First-principles data

Crystal	Space group	System	Functional	Remark	Result
Sr2MgZnP2F2	P21/m	2 + 2 superlattice	HSE06+BSE	-	binding energy Eb of the lowest-energy direct exciton 0.404 eV
CHBr3	P63, #173	under an applied pressure of 3 GPa	HSE06+BSE	-	binding energy Eb of the lowest-energy direct exciton 1.512 eV; lowest bright exciton energy 3.819 eV; refractive index at 589 nm including excitonic effects 2.060
LaYO3	R-3	+1.5% biaxial strain in the (11-20) plane	HSE06+BSE	doubtful	binding energy Eb of the lowest-energy direct exciton 0.660 eV; lowest bright exciton energy 5.234 eV; refractive index at 589 nm including excitonic effects 2.076
K3TeO3F3	R3, #146	(0001) plane strained biaxially by +1.5%	HSE06+BSE	-	binding energy Eb of the lowest-energy direct exciton 2.629 eV; lowest bright exciton energy 3.030 eV